Within DFT-r2SCAN, DyFe₄Al₈ in I4/mmm, No. 139 is found to have a Dy site magnetic moment without 4f moments of -0.10 Bohr magnetons and a Fe site magnetic moment without 4f moments of 2.00 Bohr magnetons.
Within DFT-r2SCAN, Er₂CuGe₄O₁₂ in P1̄, No. 2 is found to have a Cu site magnetic moment without 4f moments of 0.71 Bohr magnetons.